Calculated properties

compound & symmetry & case & theory & result & experiment \\
\hline
ordered Sr$_{0.5}$Ca$_{0.5}$SnTe$_{2}$ & P2/m & evaluated at temperature T = 300 K & r2SCAN+rVV10 & lattice thermal conductivity 1.5 W/(m K); isotopically pure lattice thermal conductivity 1.5 W/(m K); lattice thermal conductivity in 100 nm grains 1.2 W/(m K); lattice thermal diffusivity 1.2 mm²/s; isochoric heat capacity 1.21 MJ/(m³ K); heat capacity weighted anharmonic linewidth percent of frequency 5.0 & - \\
L12 ThRh$_{3}$ & - & - & LDA & net magnetic moment 0.00 μB/atom & - \\
antiperovskite Ca3PbO & Pm-3m & (110) surface, ending in half a plane of Ca over CaPbO & r2SCAN & empty surface states below conduction bottom 0.15 eV; tensile surface stress averaged over directions 0.2 N/m & - \\
anglesite (PbSO$_{4}$) & - & - & LDA & formation energy -1.76 eV/atom & formation enthalpy -919.94 kJ/mol (anglesite, 298 K) \\
Pt3 Sn1 Y4 & Pmm2 & - & r2SCAN & absorption of a small sphere in water (400 to 700 nm) 19 μm²/μm³; absorption of a small sphere in water (700 to 1350 nm) 6.1 μm²/μm³ & - \\
NaNdFeWO6 & P21 & - & r2SCAN+U shifted to the HSE06 gap & refractive index at long wavelengths 2.18; electronic permittivity 4.76; refractive index at 589 nm 2.30; birefringence at long wavelengths 0.105; birefringence at 589 nm 0.180; onset of direct absorption at 1 per μm 2.52 eV & - \\
SrV4N4 & I4/m & - & r2SCAN & shear modulus 111 GPa; Young's modulus 282 GPa & - \\
Br5 Cl1 Rb2 Te1 & I4 & - & r2SCAN & volume 35.0 Å³/atom & - \\